With PBEsol, we obtain for monoclinic Ag1 Au7 Cd2 (Cm, no. 8) a volume of the unit cell of 347.2 Å³, a number of formula units Z of 2 and a volume per atom of 17.36 Å³.
Calculations on Ge3SnO8 (P2/m) with rigid-ion Morse (force field) yield a unit cell volume of 120.0 Å³ and a number of formula units Z of 1.
With r²SCAN, we obtain for LuScMn3FeC4 (C2) a volume of the conventional unit cell of 214.8 Å³ and a number of formula units Z of 2.
Calculations on PbGe2 (I41/amd) with r²SCAN yield a volume of the unit cell of 345.0 Å³ and a number of atoms in the cell of 12.